Computed values

| formula | symmetry | method | remark | net moment [μB/formula unit] |
|---|---|---|---|---|
| tetragonal Ti4AgIn5 | P4/mmm | r2SCAN | - | 0.00 |
| cubic VW | Pm-3m | PBEsol | - | 0.00 |
| cubic Nb3Mn | Pm-3n | PBEsol | the magnetic order is undecided | 0.00 |
| orthorhombic Ba2AlSbTe5 | Pnma | r²SCAN+rVV10 | - | 0.00 |
| Li2Sc2O | Fd-3m | r²SCAN+rVV10 | the magnetic order is undecided | 1.39 |
| monoclinic MnFeOS | Pm | PBE | - | 0.00 |
| orthorhombic Hg2AlPSe2 | Imm2 | HSE06 | - | 0.00 |
| hexagonal Y2Ni17 | P6_3/mmc | r2SCAN | - | 9.04 |
| monoclinic TiV6Mo3 | P2_1/m | r2SCAN | - | 0.00 |
| orthorhombic DyFeCo3Ga | Cccm | r2SCAN | 4f moments left out | 6.99 |
| Sc6RuIn2 | P-62m | r2SCAN | - | 1.63 |
| trigonal Mn4Sn2CN | P-3m1 | PBE | another spin order may be lower | 6.73 |